DFT results

Rb2CdZnSb2 in P-6m2 / DFT-PBEsol / unit-cell volume (6 atoms): 208.8 Å³
AuInTe4 in C2/m / r2SCAN+rVV10 / cell volume: 346.0 Å³ / number of formula units Z: 2 / volume per atom: 28.83 Å³
In4Ga2PAs5 in Cm / DFT-PBEsol / conventional cell volume (Z = 2): 619.9 Å³ / volume per atom: 25.83 Å³
Mn5CoZn4 in P4/mmm / PET-OMat-S (machine-learned potential) (remark: doubtful: it relaxed to a cell whose proportions differ from the given one's by over 8%) / conventional cell volume (10 atoms): 133.9 Å³